Simulation summary

CuInS3Sr [No. 11], CB electrons
functional: r2SCAN + spin-orbit coupling
remark: The undoped crystal's own electrons and holes change the coefficient by 10 μV/K or more up to 10¹⁸ per cm³ at 900 K, and the second set's often at heavier doping and lower temperature too. Those values hang on the gap, and on giving electrons and holes the same relaxation time. r2SCAN usually makes a gap too narrow. HSE06 gives these bands a gap of 1.67 eV
highest power factor over relaxation time (300 K): 6.1 ×10¹⁰ W/(m K² s)
highest power factor over relaxation time (600 K): 20 ×10¹⁰ W/(m K² s)
highest power factor over relaxation time (900 K): 32 ×10¹⁰ W/(m K² s)

MgP2 [No. 96], holes in the valence band
functional: HSE06 + spin-orbit coupling
highest power factor over relaxation time (300 K): 16 ×10¹⁰ W/(m K² s)
highest power factor over relaxation time (600 K): 26 ×10¹⁰ W/(m K² s)
highest power factor over relaxation time (900 K): 31 ×10¹⁰ W/(m K² s)

Be2MgSe3 [No. 9], CB electrons
functional: HSE06 + spin-orbit coupling
highest power factor over relaxation time (300 K): 6.0 ×10¹⁰ W/(m K² s)
highest power factor over relaxation time (600 K): 20 ×10¹⁰ W/(m K² s)
highest power factor over relaxation time (900 K): 36 ×10¹⁰ W/(m K² s)

AgCuCdSnSe4 [I-4], electrons
functional: r2SCAN + spin-orbit coupling
remark: The undoped crystal's own electrons and holes change the coefficient by 10 μV/K or more up to 10¹⁸ per cm³ at 300 K, up to 10¹⁹ at 600 K and up to 10¹⁹ at 900 K, and the second set's often at heavier doping and lower temperature too. Those values hang on the gap, and on giving electrons and holes the same relaxation time. r2SCAN usually makes a gap too narrow. HSE06 gives these bands a gap of 0.56 eV
highest power factor over relaxation time (300 K): 1.4 ×10¹⁰ W/(m K² s)
highest power factor over relaxation time (600 K): 7.0 ×10¹⁰ W/(m K² s)
highest power factor over relaxation time (900 K): 16 ×10¹⁰ W/(m K² s)